r2SCAN meta-GGA predicts that monoclinic Hf2V4Ge3C3 (#15) has a Drude plasma energy ħΩ_p of 2.90 eV, a root mean square (RMS) electron velocity on the Fermi surface of 2.66 ×10⁵ m/s, a resistivity–mean free path product (ρλ) of 17.4 ×10⁻¹⁶ Ω m², an ω_p,min of 1.76 eV, a max. plasma freq. of 3.37 eV and a ρλ along the most favorable axis of 13.5 ×10⁻¹⁶ Ω m².
r2SCAN with HSE06 band edges gives N at the O position in rhombohedral Ti3W(PO4)6 (#146) (9b (0.18 0.72 0.83), allowed μ_i giving the lowest defect E_form) an E_f(q = +1, E_F = E_VBM) of 2.20 eV, an E_f(q = 0, E_F = E_VBM) of 3.92 eV and an E_f(q = -1, E_F = E_VBM) of 6.21 eV.